Calculated properties

Sr₃Pd₂Zn₃ (space group Cmcm, No. 63); r2SCAN; energy above hull 3 meV/atom; cohesive energy 2.73 eV/atom; states at Fermi level 0.50 per eV per atom; unenhanced Sommerfeld coefficient 9.52 mJ/(mol K²); density 5.60 g/cm³
NiAl (space group P213); PET-OMAD-S (machine-learned potential); lowest optical phonon at the zone centre (negative if imaginary) 159.6 cm⁻¹; mean linear thermal expansion coefficient at 300 K 11.76 10⁻⁶/K; mean Grüneisen parameter at 300 K 1.778; heat capacity at constant pressure at 300 K 44.80 J/(mol K); entropy at 298.15 K 47.88 J/(mol K); vs lab value: NiAl (Pm-3m): linear thermal expansion coefficient 15 10⁻⁶/K, heat capacity 10.984 cal/(mol K) (298 K); NiAl (cubic, Pm-3m): standard entropy 54.1 J/(mol K) (298 K)
LaCoGe (space group I4₁md, No. 109); PBEsol+DMFT; electronic heat capacity coefficient γ 6.183 mJ/(mol K²)
Y₅RhZn₄ (space group P4/mmm, No. 123); r2SCAN; energy above hull 11 meV/atom; cohesive energy 3.68 eV/atom; states at Fermi level 0.76 per eV per atom; unenhanced Sommerfeld coefficient 18.0 mJ/(mol K²); density 6.09 g/cm³